Calculated properties

Formula; Space group; Functional; Enthalpy of formation [eV atom⁻¹]
Nb2SnC MAX phase; No. 194; SCAN; -0.50
TaRu; No. 129; RPA@r2SCAN; -0.18
PdZn3; No. 221; r²SCAN; -0.35
ScCu5Al2; No. 123; r²SCAN; -0.23